Simulation summary

With PBEsol, we obtain for Sc2YN3 (space group P-3m1) a volume of the unit cell (6 atoms) of 73.04 Å³. With r²SCAN, we obtain for C7 N1 Ta12 (space group P1, triclinic) a volume of the unit cell of 254.4 Å³, a number of atoms in the cell of 20 and a volume per atom of 12.72 Å³. With PBEsol, we obtain for BaMgSbF (space group P4/nmm) a volume of the unit cell (8 atoms) of 201.6 Å³. With PBEsol, we obtain for Cs1 La1 O6 Ti2 (space group P4/mmm, tetragonal) a volume of the unit cell (Z = 1) of 124.0 Å³.